DFT results

Calculations on Al₃CoO₆ (No. 146) with r²SCAN yield a volume of the conventional unit cell (hexagonal axes) of 255.3 Å³, a number of formula units Z of 3 and a volume per atom of 8.510 Å³. With r2SCAN+rVV10, we obtain for InBN₂ (No. 189) a volume of the unit cell (12 atoms) of 146.4 Å³. Calculations on Cu₃RaO₄ (No. 65) with r²SCAN yield a unit-cell volume (Z = 2) of 253.0 Å³. With r2SCAN+rVV10, we obtain for NaBa3In (Cmcm) a volume of the conventional unit cell (Z = 4) of 918.6 Å³.